Calculated properties

CHGNet 0.3.0 (machine-learned potential) gives monoclinic Hf₂TiNbO₈ (P2, #3) a unit cell volume (12 atoms) of 161.6 Å³.

r2SCAN predicts that orthorhombic La₂Au (Pnma, #62) has a unit cell volume of 367.3 Å³ and a number of formula units Z of 4.

BLYP gives beta-TiPt a unit cell volume (Z = 1) of 33.52 Å³.

r²SCAN+D3(BJ) gives HfVGa (P4/nmm) a unit cell volume of 98.79 Å³ and a number of formula units Z of 2.

r2SCAN gives tetragonal TiCoPdCu (P4mm, #99) a unit cell volume (4 atoms) of 52.96 Å³.

r²SCAN+D3(BJ) predicts that cubic Sr₂Si has a unit cell volume of 437.0 Å³ and a number of atoms in the cell of 12.

PBEsol gives trigonal CsRbPtC₂ (P3m1, #156) a unit cell volume (Z = 1) of 135.0 Å³.

PBEsol predicts that ε-Fe2N-type V₂C has a unit cell volume of 95.56 Å³ and a number of formula units Z of 3.

PBE predicts that EuNi12B6 (R-3m) has a unit cell volume (hexagonal axes) of 586.5 Å³ and a number of formula units Z of 3.

PET-OMat-S+D3(BJ) (machine-learned potential) predicts that monoclinic AlIn₃Ga₂Se₄S₂ (Cm, #8) has a unit cell volume of 622.2 Å³, a number of atoms in the cell of 24 and a volume per atom of 25.92 Å³.

PBE predicts that rhombohedral DyFe₈Cd₃ (R3m, #160) has a unit cell volume (hexagonal axes, Z = 3) of 541.4 Å³.

r2SCAN predicts that Cd3STe2 (Imm2) has a unit cell volume (12 atoms) of 379.9 Å³.

PET-MAD-S 1.6 (machine-learned potential) gives tetragonal NiCu₂Zn (P4/mmm, #123) a unit cell volume (4 atoms) of 46.04 Å³.

TPSS predicts that cubic IrLiIn₂ (Fm3̄m, #225) has a unit cell volume of 273.9 Å³ and a number of formula units Z of 4.

PBE predicts that trigonal HfCrN₂ (P3̄m1, #164) has a unit cell volume (4 atoms) of 42.73 Å³.

r2SCAN predicts that SrLuMn4P4 (P4/mmm) has a unit cell volume (10 atoms) of 172.1 Å³.

MACE-MPA-0 (machine-learned potential) gives monoclinic ordered Mg₀.₂₅Cd₀.₂₅Zn₀.₅O (Cm, #8) a unit cell volume (16 atoms) of 214.4 Å³ and a volume per atom of 13.40 Å³.

PBEsol predicts that BaY2O2 (I4/mmm) has a unit cell volume of 278.9 Å³ and a number of formula units Z of 2.

PBE+U gives trigonal Cr₂N (P3̄1m, #162) a unit cell volume (9 atoms) of 109.9 Å³ and a volume per atom of 12.21 Å³.

HSE06 predicts that tetragonal AuCu₂Ag (P4/mmm, #123) has a unit cell volume (4 atoms) of 59.32 Å³.

HSE06+D3(BJ) predicts that C24H22N2O4 (P-1) has a unit cell volume of 477.8 Å³, a number of atoms in the cell of 52 and a volume per atom of 9.189 Å³.

BEEF-vdW predicts that BaEr2PdO5 (Immm) (remark: doubtful: the cell isn't fully relaxed) has a unit cell volume (Z = 2) of 271.2 Å³.

PBEsol predicts that tetragonal ordered HfSi₀.₅Ge₀.₅O₄ (I4̄m2, #119) has a unit cell volume (24 atoms) of 266.4 Å³ and a volume per atom of 11.10 Å³.

PET-OMat-S (machine-learned potential) gives cubic PtCu₂Al (F4̄3m, #216) a unit cell volume of 214.4 Å³ and a number of formula units Z of 4.

B3LYP+SOC predicts that BeGa2Te3Se (P1) has a unit cell volume of 202.2 Å³, a number of atoms in the cell of 7 and a volume per atom of 28.88 Å³.

PBEsol gives orthorhombic Cs₂Pb₂F₃Br₃ (Pmm2, #25) a unit cell volume of 312.6 Å³ and a number of formula units Z of 1.

PBE predicts that A15 Nb₃Al (Pm3̄n, #223) has a unit cell volume of 140.2 Å³ and a number of formula units Z of 2.

PBE gives epsilon-Ag3Sn (Pmmn) a unit cell volume (Z = 2) of 155.4 Å³.

r2SCAN predicts that tetragonal Ti₂VPt (P4/mmm, #123) has a unit cell volume (Z = 1) of 61.52 Å³.

PBE predicts that Sr2CdReO6 (Fm-3m) has a unit cell volume of 574.5 Å³ and a number of formula units Z of 4.

r2SCAN predicts that tetragonal MgAgGa (I4mm, #107) has a unit cell volume of 106.4 Å³ and a number of atoms in the cell of 6.

r²SCAN+rVV10 predicts that rhombohedral CaSn₂As₂ (R3̄m, #166) has a unit cell volume (hexagonal axes) of 388.9 Å³ and a number of formula units Z of 3.